| Crystal | Space group | Functional | B$_{0}$ [GPa] |
|---|---|---|---|
| Mg4AlSn | P4/mmm | DFT-r2SCAN | 43 |